DFT results

Formula, Space group, Theory, Result
GaAlNSb, P3m1, DFT (LDA), cell volume V (4 atoms) 71.44 Å³
SrPb2O2Cl2, C2/m, r2SCAN+rVV10, cell volume V (Z = 2) 333.6 Å³; volume per atom 23.83 Å³
LiZr₂Ir₂CuSn₂, No. 160, r2SCAN+rVV10, cell volume V (hexagonal axes) 401.5 Å³; number of atoms in the cell 24; volume per atom 16.73 Å³
Rh5CuGa4, P4/mmm, DFT-r2SCAN, cell volume V 134.7 Å³; number of formula units Z 1